{"compound": "Cs2PaU2S6 (cesium protactinium uranium sulfide)", "space_group": "C2/m, monoclinic", "method": "HSE", "calculated band gap [eV]": 0.8}
{"compound": "In2GaAs3 (indium gallium arsenide)", "space_group": "I-4m2, tetragonal", "method": "r2SCAN+rVV10", "elastic constant (C11) [GPa]": 114, "elastic constant (C12) [GPa]": 27.0, "elastic constant (C13) [GPa]": 49.6, "elastic constant (C33) [GPa]": 95.1, "elastic constant (C44) [GPa]": 43.0, "elastic constant (C66) [GPa]": 22.0}
{"compound": "cooperite (PtS)", "system": "-1.5% biaxial strain in the (001) plane", "method": "DFT-LDA", "energy relative to the unstrained cell [meV/atom]": 4.123, "mean in-plane stress, positive in tension [GPa]": -2.440}
{"compound": "IrAg2Br4F2", "space_group": "C2/m, monoclinic", "method": "HSE", "sizes of the largest moments within atomic spheres (Ir) [μB]": 0.48}
{"compound": "rhombohedral Al4C3(10-10) slab", "space_group": "R-3m, rhombohedral", "method": "r²SCAN", "remark": "may be polar", "surface energy [J/m²]": 2.0}
{"compound": "BaMo2F8 (barium molybdenum fluoride)", "space_group": "Immm, orthorhombic", "system": "(010) surface plane, 12.5 Å film", "method": "SevenNet-l3i5 (machine-learned potential)", "remark": "not the ground state", "surface energy [J/m²]": 0.1}
{"compound": "Cu5C2S", "space_group": "I4/mmm, tetragonal", "method": "r²SCAN", "volume [Å³ per atom]": 13}
{"compound": "B-Ta2O5", "system": "Ta interstitial (Ta_i)", "method": "HSE", "remark": "further charges may be stable", "transition level above valence band (+5/+3) [eV]": 3.60, "transition level below conduction band (+5/+3) [eV]": 1.10, "transition level above valence band (+3/+1) [eV]": 3.83, "transition level below conduction band (+3/+1) [eV]": 0.88, "transition level above valence band (+1/-1) [eV]": 4.22, "transition level below conduction band (+1/-1) [eV]": 0.48}
{"compound": "Pt7Cu", "space_group": "Fm-3m", "system": "+2% uniaxial strain along [111], other dimensions held", "method": "GGA-PBEsol", "calculated band gap [eV]": 0.0}
{"compound": "Na3SbO4", "space_group": "P2/c, monoclinic", "method": "r²SCAN", "mean Bader charge (Na) [e]": 0.87, "mean Bader charge (Sb) [e]": 2.94, "mean Bader charge (O) [e]": -1.38}
{"compound": "Mo-Pt-Ni compound MoPt3Ni", "space_group": "C2/c, monoclinic", "method": "r²SCAN", "volume [Å³ per atom]": 14}
{"compound": "Cu5AgP (copper silver phosphide)", "space_group": "P4/mmm, tetragonal", "method": "r²SCAN", "lattice constant a [Å]": 3.860, "lattice constant c [Å]": 6.211, "density [g/cm³]": 8.191, "mean distance to the nearest neighbour [Å]": 2.416, "shortest distance from Cu to its first shell of neighbours [Å]": 2.324, "longest distance from Cu to its first shell of neighbours [Å]": 3.105}
{"compound": "ordered Hf0.75Zr0.25C", "space_group": "Cmmm, orthorhombic", "method": "r²SCAN", "net magnetic moment [μB per atom]": 0.0}
{"compound": "La-Ga-Al compound LaGaAl", "space_group": "P-6m2, hexagonal", "method": "GGA-PBEsol", "lattice constant a [Å]": 4.339, "lattice constant c [Å]": 4.375, "density [g/cm³]": 5.484, "mean distance to the nearest neighbour [Å]": 2.779}
{"compound": "D019 WIr3", "space_group": "P63/mmc", "system": "Ta substituting for Ir, 1 in 18", "method": "GGA-PBEsol", "density of states within about 0.4 eV of the Fermi level [states/eV per atom]": 0.593}
{"compound": "RbAgAuCl6", "space_group": "P1", "method": "r2SCAN+rVV10", "volume [Å³ per atom]": 28}
{"compound": "LaFeGe3 (lanthanum iron germanide)", "space_group": "I4mm, tetragonal", "method": "r²SCAN", "formation energy [eV per atom]": -0.4}
{"compound": "RhGeSbO6", "space_group": "P-31c", "method": "r2SCAN shifted to the HSE06 gap", "onset of direct absorption at 1 per μm [eV]": 2.95, "calculated onset above band gap [eV]": 0.14, "onset of direct absorption at 10 per μm [eV]": 3.66, "direct absorption at 589 nm [per μm]": 0.00, "efficiency of an ideal solar cell 0.5 μm thick by direct absorption [%]": 4.9}
{"compound": "SnHgAu2S2Te2", "space_group": "Fmm2, orthorhombic", "method": "HSE", "remark": "doubtful: it includes the strain energy of another functional's geometry", "formation energy [eV per atom]": -0.1}
{"compound": "Sr-Mg-In-Sn compound Sr2MgIn3Sn4", "space_group": "P-4m2, tetragonal", "method": "r²SCAN", "shear modulus [GPa]": 5.6, "Young's modulus [GPa]": 16.2, "Poisson ratio": 0.44, "density [g/cm³]": 5.59, "hydrostatic bulk modulus [GPa]": 41.5, "universal anisotropy index": 1.7}
{"compound": "V2WB6 (vanadium tungsten boride)", "space_group": "P6/mmm, hexagonal", "method": "r²SCAN", "interband ε2 (0.5 eV)": 41, "interband ε2 (0.75 eV)": 57, "interband ε2 (1 eV)": 61, "interband ε2 (1.25 eV)": 40, "interband ε2 (1.5 eV)": 34, "interband ε2 (2 eV)": 16}
{"compound": "Cu2MoO6 (copper molybdenum oxide)", "space_group": "C2/c, monoclinic", "method": "r²SCAN", "formation energy [eV per atom]": -1.1}
{"compound": "amorphous Si84Ba6Al5B5 oxynitride with 80% N", "method": "r2SCAN+rVV10", "remark": "a learned potential made the glass", "longitudinal speed of sound [km/s]": 8.48, "transverse speed of sound [km/s]": 4.86}
{"compound": "Cu4SiP8", "space_group": "I41/a, tetragonal", "method": "r²SCAN", "specific heat at 300 K [J/(g K)]": 0.532}
{"compound": "Al-Zr-Zn compound AlZrZn2", "space_group": "Amm2, orthorhombic", "method": "DFT-LDA", "formation energy [eV per atom]": -0.2}
{"compound": "RbSnTe2 (rubidium tin telluride)", "space_group": "I4/mcm, tetragonal", "method": "HSE", "density of states within about 0.2 eV of the Fermi level [states/eV per atom]": 0.260}
{"compound": "InGaSe2", "space_group": "P-6m2", "system": "Mg substituting for Ga (next to 1 In and 3 Se), 1 in 12", "method": "r2SCAN+D3(BJ)", "substitution energy [eV]": -0.3}
{"compound": "Cs2NaNbBr6 (cesium sodium niobium bromide)", "space_group": "Fm-3m, cubic", "method": "r2SCAN+rVV10", "nearest neighbours (Nb–Br) [Å]": 2.64, "nearest neighbours (Na–Br) [Å]": 2.85, "nearest neighbours (Cs–Br) [Å]": 3.88}
{"compound": "Hf3TiZr4N2", "space_group": "Fmmm", "method": "HSE12", "calculated band gap [eV]": 0.0}
{"compound": "AgAlS2", "space_group": "P3m1", "system": "-2.4% biaxial strain in the (11-20) plane, other dimensions held", "method": "PET-OMAD-S+D3(BJ) (machine-learned potential)", "energy relative to the unstrained cell [meV/atom]": 16.23, "mean in-plane stress, positive in tension [GPa]": -6.609}
{"compound": "K2RbOI", "space_group": "P4/mmm, tetragonal", "method": "r2SCAN+rVV10 shifted to the HSE06 gap", "refractive index at long wavelengths": 1.73, "electronic permittivity": 3.01, "refractive index at 589 nm": 1.83, "birefringence at long wavelengths": 0.019, "birefringence at 589 nm": 0.058, "onset of direct absorption at 1 per μm [eV]": 2.23}
{"compound": "KGd(SO4)2·H2O", "space_group": "P21/c, monoclinic", "method": "r²SCAN", "field gradient Vzz (K) [×10²¹ V/m²]": -0.98, "field gradient's asymmetry (K)": 0.65, "quadrupole coupling size (K) [MHz]": 1.42, "highest NQR line (K) [MHz]": 0.759, "field gradient Vzz (Gd) [×10²¹ V/m²]": 5.48, "field gradient's asymmetry (Gd)": 0.77}